DFT results

Formula	Space group	Method	Distance to the next valence band [eV]
Ag2CdSiTe3Se	Cm	r²SCAN+rVV10	0.03
C18H14N2	P2_1, #4	r²SCAN+rVV10	0.00
Bi3AsO7	C222_1, #20	DFT (r2SCAN)	0.00
2H-silver gallate	-	DFT (r2SCAN)	0.00